| formula | symmetry | system | theory | result |
|---|---|---|---|---|
| Ag2InBS4 | I-4 | In monovacancy (V_In) | r2SCAN with HSE06 band edges | transition level above valence band (-1/-3) 1.18 eV; transition level below conduction band (-1/-3) 0.97 eV |
| Pu2SiO5 | C2/c | - | r2SCAN+U | net magnetic moment 0.00 μB/atom |
| La2Pt3Al5 | Cmc21 | - | r2SCAN | volume 19.4 Å³/atom |
| Sr2Ru2GeSi | P4mm | - | r2SCAN | permittivity at 633 nm (ε1) 3.1; permittivity at 633 nm (ε2) 11 |